| formula | symmetry | system | theory | result |
|---|---|---|---|---|
| La₅PtZn₄ | P4/mmm | - | DFT (r2SCAN) | net magnetic moment μ 0.02 Bohr magnetons per atom |
| NiPt4 | I4/m | (101) surface, ending in half a plane of Ni over Pt | DFT (r2SCAN) | local magnetic moment of the topmost Ni atoms 1.15 μB; local magnetic moment of the topmost Pt atoms 0.27 μB |
| U₃Bi₄ | I4̄3d | - | r²SCAN+rVV10 | volume per atom 30.3 Å³/atom |
| SrNiSb | P6₃/mmc | - | r²SCAN+rVV10 | logarithmic derivative of the magnetic moment with respect to volume -0.21; B 61.0 GPa |